crystal  space group  system  theory  defect formation energy E^f for a mid-gap Fermi level [eV]
luzonite-type In3GaAs4  P-43m  Mg on Ga's site, in the growth that favours it most  r2SCAN+rVV10 with HSE06 band edges  0.40